First-principles data

| formula | space group | method | heat of formation [eV/atom] |
|---|---|---|---|
| defect chalcopyrite CdIn2Te4 | - | PBE0 | -0.53 |
| trigonal As2 Co1 O6 | P-31m, no. 162 | DFT-HSE06 | -1.34 |
| orthorhombic Ca2 Ni3 Si2 | Pmma, no. 51 | DFT-r2SCAN | -0.56 |
| tetragonal La2 Ni2 Se5 | P4_2/m, no. 84 | r²SCAN+rVV10 | -1.33 |